First-principles data

Fe3Pt2 (space group I4/mmm) by GGA-PBEsol -> unit cell volume 128.5 Å³, number of formula units Z 2, volume per atom 12.85 Å³
Na2Rb2STe (space group P4mm) by PET-OMat-S (machine-learned potential) -> unit cell volume (6 atoms) 201.0 Å³, volume per atom 33.50 Å³
B4PN3 (space group P-43m) by PET-MAD-S 1.6 (machine-learned potential) -> unit cell volume (Z = 1) 59.44 Å³
InScLa2N (space group P4/mmm) by BEEF-vdW -> unit cell volume 122.8 Å³, number of atoms in the cell 5